DFT results

Within r²SCAN, hexagonal Mg$_3$Ag$_3$AuZn$_2$ in P$\bar{6}$2m, #189 is found to have an energy above hull (E$_{hull}$) of 66 meV per atom, a cohesive energy per atom of 2.43 eV atom⁻¹, a Fermi-level density of states of 0.25 per eV per atom, a band-structure Sommerfeld coefficient γ$_{band}$ of 5.31 mJ/(mol K²), a density ρ of 7.80 g/cm^3 and a SOC-corrected formation energy of -0.199 eV atom⁻¹.
Within PBEsol+DMFT, hexagonal V$_2$NSb in P6$_3$/mmc, #194 (in the unit cell of V$_2$NAs) is found to have a γ$_{el}$ of 12.004 mJ/(mol K²).
Ca2Pt3GaGe4 in P-4m2 was studied in r²SCAN, where its energy above hull (E$_{hull}$) equals 46 meV per atom, its cohesive energy per atom equals 4.69 eV atom⁻¹, its Fermi-level density of states equals 0.39 per eV per atom, its band-structure Sommerfeld coefficient γ$_{band}$ equals 9.2 mJ/(mol K²), its density ρ equals 9.00 g/cm^3 and its SOC-corrected formation energy equals -0.718 eV atom⁻¹.
Within r²SCAN, rhombohedral ScHf$_4$Zr$_3$N$_8$ in R$\bar{3}$m, #166 is found to have an energy above hull (E$_{hull}$) of 37 meV per atom, a cohesive energy per atom of 7.27 eV atom⁻¹, a Fermi-level density of states of 0.30 per eV per atom, a band-structure Sommerfeld coefficient γ$_{band}$ of 11.5 mJ/(mol K²), a density ρ of 10.12 g/cm^3 and a SOC-corrected formation energy of -1.965 eV atom⁻¹.
monoclinic Sc$_6$Zn$_3$Ga in P2$_1$/m, #11 was studied in r²SCAN, where its energy above hull (E$_{hull}$) equals 58 meV per atom, its cohesive energy per atom equals 3.50 eV atom⁻¹, its Fermi-level density of states equals 0.81 per eV per atom, its band-structure Sommerfeld coefficient γ$_{band}$ equals 19.2 mJ/(mol K²) and its density ρ equals 4.51 g/cm^3.
Within r²SCAN+rVV10, orthorhombic CaAg$_2$SiTe$_4$ in I222, #23 is found to have an energy above hull (E$_{hull}$) of 70 meV per atom, a cohesive energy per atom of 3.40 eV atom⁻¹, a Fermi-level density of states of 0.03 per eV per atom, a band-structure Sommerfeld coefficient γ$_{band}$ of 0.56 mJ/(mol K²), a density ρ of 5.62 g/cm^3 and a SOC-corrected formation energy of -0.467 eV atom⁻¹.
Within a learned potential, harmonic, at constant volume, without any electrons' part, on a structure that the potential relaxed and DFT didn't, tetragonal Mo$_2$Si in I4/mcm, #140 is found to have a constant-volume heat capacity C$_V$ at 298 K (MLIP, harmonic approximation) of 65.4 J/(mol K).
orthorhombic Ti$_{11}$PdP$_8$ in Pbam, #55 was studied in r²SCAN, where its energy above hull (E$_{hull}$) equals 7 meV per atom, its cohesive energy per atom equals 5.37 eV atom⁻¹, its Fermi-level density of states equals 0.56 per eV per atom, its band-structure Sommerfeld coefficient γ$_{band}$ equals 26.6 mJ/(mol K²) and its density ρ equals 4.86 g/cm^3.
tetragonal Ca$_2$Pd$_3$CuSb$_4$ in P$\bar{4}$m2, #115 was studied in r²SCAN, where its energy above hull (E$_{hull}$) equals 43 meV per atom, its cohesive energy per atom equals 3.72 eV atom⁻¹, its Fermi-level density of states equals 0.35 per eV per atom, its band-structure Sommerfeld coefficient γ$_{band}$ equals 8.1 mJ/(mol K²), its density ρ equals 7.05 g/cm^3 and its SOC-corrected formation energy equals -0.665 eV atom⁻¹.
MnSAt in Pmmn was studied in r²SCAN+rVV10, where its energy above hull (E$_{hull}$) equals 76 meV per atom, its Fermi-level density of states equals 0.44 per eV per atom, its band-structure Sommerfeld coefficient γ$_{band}$ equals 3.09 mJ/(mol K²), its density ρ equals 6.10 g/cm^3 and its SOC-corrected formation energy equals -0.649 eV atom⁻¹.
Within PBEsol+DMFT, the (001) facet of tetragonal Ta$_2$Mo in P4/nmm, #129 (9.8 Å thick layer) is found to have a γ$_{el}$ of 8.661 mJ/(mol K²).
tetragonal AgGa$_{14}$Al in P4/mmm, #123 was studied in r²SCAN, where its energy above hull (E$_{hull}$) equals 135 meV per atom, its cohesive energy per atom equals 2.76 eV atom⁻¹, its Fermi-level density of states equals 0.33 per eV per atom, its band-structure Sommerfeld coefficient γ$_{band}$ equals 12.3 mJ/(mol K²) and its density ρ equals 6.56 g/cm^3.
Within PBEsol+DMFT, tetragonal BaRhSbF in P4/nmm, #129 is found to have a γ$_{el}$ of 4.464 mJ/(mol K²).
Within r²SCAN+U, quasi-harmonic to first order, at constant pressure, with the electrons' part, if any, rhombohedral LiMoO$_2$ in R$\bar{3}$m, #166 is found to have a heat capacity at constant pressure at 300 K (r2SCAN+U) of 80.4 J/(mol K).
cubic Ti$_4$Rh$_7$Si$_6$ in Im$\bar{3}$m, #229 was studied in r²SCAN, where its energy above hull (E$_{hull}$) equals 47 meV per atom, its cohesive energy per atom equals 5.92 eV atom⁻¹, its Fermi-level density of states equals 0.34 per eV per atom, its band-structure Sommerfeld coefficient γ$_{band}$ equals 13.6 mJ/(mol K²) and its density ρ equals 7.46 g/cm^3.
Within r²SCAN+rVV10, tetragonal Ba$_2$Sb in I4/mmm, #139 is found to have an isochoric heat capacity C$_V$ at T = 50 K of 53.7 J/(mol K), an isochoric heat capacity C$_V$ at T = 100 K of 68.4 J/(mol K), an isochoric heat capacity C$_V$ at T = 200 K of 73.2 J/(mol K), an isochoric heat capacity C$_V$ at T = 298 K of 74.1 J/(mol K), an isochoric heat capacity C$_V$ at T = 600 K of 74.7 J/(mol K) and an isochoric heat capacity C$_V$ at T = 1000 K of 74.7 J/(mol K).
trigonal YCu$_2$InO$_4$ in P$\bar{3}$m1, #164 was studied in r²SCAN, where its isochoric heat capacity C$_V$ at T = 50 K equals 39.2 J/(mol K), its isochoric heat capacity C$_V$ at T = 100 K equals 80.0 J/(mol K), its isochoric heat capacity C$_V$ at T = 200 K equals 134.4 J/(mol K), its isochoric heat capacity C$_V$ at T = 298 K equals 161.6 J/(mol K), its isochoric heat capacity C$_V$ at T = 600 K equals 188.0 J/(mol K) and its isochoric heat capacity C$_V$ at T = 1000 K equals 195.2 J/(mol K).
Within r²SCAN, harmonic, monoclinic terbium orthoniobate (TbNbO4) is found to have an upper-to-lower edge frequency ratio of the lowest phonon band gap (r2SCAN, 1 if no gap) of 1.08, a vibrational zero-point energy at the r²SCAN level of 67.3 meV per atom and a lattice vibrational entropy (r2SCAN, T = 298 K) of 118.8 J/(mol K).
Within r²SCAN, rhombohedral Y$_3$NbFe$_8$ in R3m, #160 is found to have an energy above hull (E$_{hull}$) of 51 meV per atom, a cohesive energy per atom of 4.64 eV atom⁻¹, a Fermi-level density of states of 0.29 per eV per atom, a band-structure Sommerfeld coefficient γ$_{band}$ of 8.2 mJ/(mol K²) and a density ρ of 7.03 g/cm^3.
Cu3Sn with Zn on 6 of 30 Cu sites and Al on 2 of 10 Sn sites was studied in r²SCAN (remark: it fails the test of stability), where its relative volume change upon formation from the pure elements equals -7.10 %, its formation enthalpy ΔH$_f$ equals -0.0224 eV/atom and its ΔE vs. competing phases equals 0.072 eV/atom.
orthorhombic Ti$_2$VPd in Ama2, #40 was studied in r²SCAN, where its energy above hull (E$_{hull}$) equals 53 meV per atom, its cohesive energy per atom equals 4.83 eV atom⁻¹, its Fermi-level density of states equals 1.01 per eV per atom, its band-structure Sommerfeld coefficient γ$_{band}$ equals 9.48 mJ/(mol K²) and its density ρ equals 6.82 g/cm^3.
orthorhombic ordered Ba$_{0.25}$Sr$_{0.75}$O in Cmmm, #65 was studied in r²SCAN, where its equilibrium volume at 300 K equals 18.46 Å^3/atom, its theoretical density at a temperature of 300 K equals 5.22 g/cm^3, its bulk modulus without zero-point or thermal effects equals 88 GPa, its bulk modulus K at T = 0 K equals 86 GPa, its bulk modulus K at T = 300 K equals 83 GPa and its heat capacity at constant pressure (T = 300 K) equals 46.4 J/(mol K).
Within r²SCAN, monoclinic Li$_2$UZr$_2$S$_6$ in C2/m, #12 is found to have an energy above hull (E$_{hull}$) of 50 meV per atom, a cohesive energy per atom of 5.19 eV atom⁻¹, a Fermi-level density of states of 0.35 per eV per atom, a band-structure Sommerfeld coefficient γ$_{band}$ of 8.9 mJ/(mol K²), a density ρ of 4.57 g/cm^3 and a SOC-corrected formation energy of -1.759 eV atom⁻¹.
Ag2PbRuBr8 in P2/m was studied in r²SCAN+rVV10, where its energy above hull (E$_{hull}$) equals 18 meV per atom, its cohesive energy per atom equals 2.87 eV atom⁻¹, its Fermi-level density of states equals 0.30 per eV per atom, its band-structure Sommerfeld coefficient γ$_{band}$ equals 8.4 mJ/(mol K²), its density ρ equals 5.73 g/cm^3 and its SOC-corrected formation energy equals -0.515 eV atom⁻¹.